Computed values

According to r2SCAN+rVV10 shifted to the HSE06 gap, Na2BaTiSe4 [I-42m] has a computed onset above band gap of 0.17 eV, an onset of direct absorption at 10 per μm of 3.12 eV, a direct absorption at 589 nm of 0.00 per μm and an efficiency of an ideal solar cell 0.5 μm thick by direct absorption of 8.2 %.
At the rVV10 level, ZrSn2Te6 [C2/m] shows a computed band gap of 0.00 eV.
At the PET-OMat-S (machine-learned potential) level, trigonal Al3As2Sb [P31m, #157] shows a lowest optical phonon at the zone centre (negative if imaginary) of 60.41 cm⁻¹, a mean lattice thermal conductivity at 300 K of 27.04 W/(m K), a lattice thermal conductivity across the c axis at 300 K of 27.82 W/(m K), a lattice thermal conductivity along the c axis at 300 K of 25.49 W/(m K) and a mean lattice thermal conductivity at 300 K with a single isotope of each element of 27.37 W/(m K).
At the r2SCAN meta-GGA level, TiPdCu2 [Pmmn] shows an interband ε2 (3 eV) of 20 and an interband ε2 (5 eV) of 7.2.